Simulation summary

1. Cu(001)/YVO4(100) interface: r2SCAN+rVV10 with HSE06 band edges n-SBH 0.34 eV
2. Mo2N(100)/B6O(10-11) interface: r2SCAN+rVV10 with HSE06 band edges (remark: this method failed a lab check: a barrier's change between two metals on one substrate) n-SBH 1.56 eV, p-SBH 1.25 eV
3. TaSi2(0001)/InSe(0001) [P-6m2] interface: r2SCAN+rVV10 with HSE06 band edges (remark: this method failed a lab check: a barrier's change between two metals on one substrate) n-SBH -0.111 eV, p-SBH 1.21 eV
4. ZrB12(110)/RuSb2(110) interface: r2SCAN+rVV10 with HSE06 band edges (remark: this method failed a lab check: a barrier's change between two metals on one substrate) n-SBH -0.0253 eV, p-SBH 0.547 eV
5. Ti2Ga3 on Si(001): r2SCAN with HSE06 band edges (remark: this method failed its lab check) n-SBH 0.30 eV, p-SBH 0.81 eV
6. AuSn on top of 3C-SiC(100): r2SCAN with HSE06 band edges (remark: this method failed its lab check) n-SBH 0.49 eV, p-SBH 1.73 eV
7. CuTe(001)/Te2O5(100) interface: r2SCAN+rVV10 with HSE06 band edges (remark: this method failed a lab check: a barrier's change between two metals on one substrate) n-SBH 1.76 eV, p-SBH 1.57 eV
8. Y0.7Tb0.3O1.09N0.27/4H-SiC: r2SCAN with hybrid band edges (remark: a learned potential made the glass; this method failed a lab check: barrier for electrons; 4f levels left out) conduction band step from the semiconductor to the insulator 0.121 eV
9. Fm-3m Pt(111) on P63/m Si3N4(0001): r2SCAN+rVV10 with HSE06 band edges (remark: this method failed a lab check: a barrier's change between two metals on one substrate) n-SBH 4.65 eV, p-SBH 1.14 eV
10. Re(0001)/Lu2Sn2O7(110) interface: r2SCAN+rVV10 with HSE06 band edges (remark: this method failed a lab check: a barrier's change between two metals on one substrate) n-SBH 0.802 eV, p-SBH 3.65 eV
11. Rh(110)/DyNiSb(110) interface: r2SCAN+rVV10 with HSE06 band edges (remark: this method failed a lab check: a barrier's change between two metals on one substrate; 4f levels left out) n-SBH 0.258 eV, p-SBH 0.174 eV
12. Immm Nb3B4(001) on Ibam SiS2(110), fit 2: r2SCAN+rVV10 with HSE06 band edges (remark: this method failed a lab check: a barrier's change between two metals on one substrate) n-SBH 1.34 eV, p-SBH 2.53 eV
13. I4/mcm Co2B(211) on C2/m As2Te3(201): r2SCAN+rVV10 with HSE06 band edges (remark: this method failed a lab check: a barrier's change between two metals on one substrate) n-SBH 0.32 eV, p-SBH 0.35 eV
14. Nb(110) on LiNbO3(11−20) (lithium niobate structure): r2SCAN+rVV10 with HSE06 band edges n-SBH 0.91 eV
15. NdHg(100)/Ca2Al2O5(110) interface: r2SCAN+rVV10 with HSE06 band edges (remark: this method failed a lab check: a barrier's change between two metals on one substrate; 4f levels left out) n-SBH 1.08 eV, p-SBH 4.20 eV
16. Zr2Ni on top of AlGaN2(10-10): r2SCAN with HSE06 band edges (remark: this method failed its lab check) n-SBH 1.95 eV, p-SBH 2.23 eV